Calculated properties

Task: estimate the r2SCAN+rVV10 result for HfTeSe [#156].
Answer: N(E_F) 0.032 per eV per atom

Task: estimate the r2SCAN+U+rVV10 result for PtCu2F6 [#15].
Answer: N(E_F) 0.27 per eV per atom

Task: estimate the DFT (r2SCAN) result for Ga4Ti3 [#139].
Answer: N(E_F) 0.70 per eV per atom

Task: estimate the DFT (r2SCAN) result for MnSmSi2 [#63].
Answer: N(E_F) 0.28 per eV per atom

Task: estimate the DFT (r2SCAN) result for In2Cu5Ni [#123].
Answer: N(E_F) 0.36 per eV per atom

Task: estimate the DFT (r2SCAN) result for PdCo2Y4 [#8].
Answer: N(E_F) 0.69 per eV per atom

Q: What does DFT (r2SCAN) give for Au3Pd12Cr [#123]?
A: The N(E_F) is 1.32 per eV per atom.

Q: What does DFT (r2SCAN) give for PtPdFe [#15]?
A: The N(E_F) is 0.52 per eV per atom.